First-principles data

r2SCAN run on CaGa2O4 (space group P21/c), at 600 K finished: lattice thermal conductivity = 1.5 W/m·K, isotopically pure lattice thermal conductivity = 1.5 W/m·K, lattice thermal conductivity at a grain size of 100 nm = 1.4 W/m·K, lattice contribution to the thermal diffusivity = 0.52 mm²/s, isochoric heat capacity Cv = 2.89 MJ/(m³ K), heat-capacity-weighted mean anharmonic linewidth relative to frequency (%) = 6.1
r²SCAN+rVV10 run on BaGdCuTe3 (space group Cmcm), at 600 K finished: lattice thermal conductivity along the a axis = 1.2 W/m·K, lattice thermal conductivity along [010] = 0.51 W/m·K, κ_L,c = 0.67 W/m·K
r2SCAN run on cubic Rh2MnSe4 (space group Fd-3m, No. 227), 300 K finished: lattice thermal conductivity = 15 W/m·K, isotopically pure lattice thermal conductivity = 15 W/m·K, lattice thermal conductivity at a grain size of 100 nm = 6.7 W/m·K, lattice contribution to the thermal diffusivity = 8.0 mm²/s, isochoric heat capacity Cv = 1.87 MJ/(m³ K), heat-capacity-weighted mean anharmonic linewidth relative to frequency (%) = 0.37
r²SCAN+rVV10 run on tetragonal AgDyTe2 (space group P-421m, No. 113), 300 K finished: lattice thermal conductivity along the a axis = 1.2 W/m·K, lattice thermal conductivity along [010] = 1.2 W/m·K, κ_L,c = 1.2 W/m·K
r²SCAN+U run on orthorhombic NiMgSiO4 (space group Pnma, No. 62), 600 K finished: lattice thermal conductivity = 5.5 W/m·K, isotopically pure lattice thermal conductivity = 5.5 W/m·K, lattice thermal conductivity at a grain size of 100 nm = 4.3 W/m·K, lattice contribution to the thermal diffusivity = 1.5 mm²/s, isochoric heat capacity Cv = 3.59 MJ/(m³ K), heat-capacity-weighted mean anharmonic linewidth relative to frequency (%) = 2.7
r²SCAN+rVV10 run on monoclinic BiYS3 (space group P21/m, No. 11), 300 K finished: lattice thermal conductivity along the a axis = 3.7 W/m·K, lattice thermal conductivity along [010] = 6.1 W/m·K, κ_L,c = 0.89 W/m·K
r2SCAN run on orthorhombic Nd2LiHO3 (space group Immm, No. 71), 300 K finished: lattice thermal conductivity = 5.4 W/m·K, isotopically pure lattice thermal conductivity = 5.5 W/m·K, lattice thermal conductivity at a grain size of 100 nm = 3.7 W/m·K, lattice contribution to the thermal diffusivity = 2.1 mm²/s, isochoric heat capacity Cv = 2.59 MJ/(m³ K)
r2SCAN run on orthorhombic zinc chromate(VI) (space group Cmcm, No. 63), 300 K finished: lattice thermal conductivity along the a axis = 6.0 W/m·K, lattice thermal conductivity along [010] = 3.9 W/m·K, κ_L,c = 3.7 W/m·K
r²SCAN+U run on TaVO4 (space group C2/m), at 600 K finished: lattice thermal conductivity along the a axis = 5.9 W/m·K, lattice thermal conductivity along [010] = 9.5 W/m·K, κ_L,c = 5.1 W/m·K
r2SCAN run on trigonal TaBaSbO6 (space group P-31c, No. 163), 300 K finished: lattice thermal conductivity = 4.4 W/m·K, isotopically pure lattice thermal conductivity = 4.4 W/m·K, lattice thermal conductivity at a grain size of 100 nm = 3.4 W/m·K, lattice contribution to the thermal diffusivity = 2.2 mm²/s, isochoric heat capacity Cv = 1.99 MJ/(m³ K), heat-capacity-weighted mean anharmonic linewidth relative to frequency (%) = 1.5
r²SCAN+U run on orthorhombic thulium cobaltite (space group Pnma, No. 62), 600 K finished: lattice thermal conductivity along the a axis = 5.4 W/m·K, lattice thermal conductivity along [010] = 4.8 W/m·K, κ_L,c = 4.7 W/m·K
r²SCAN+U run on rhombohedral CrFe3Zn2O8 (space group R-3m, No. 166), 600 K finished: lattice thermal conductivity along the a axis = 9.7 W/m·K, lattice thermal conductivity along [010] = 9.7 W/m·K, κ_L,c = 10 W/m·K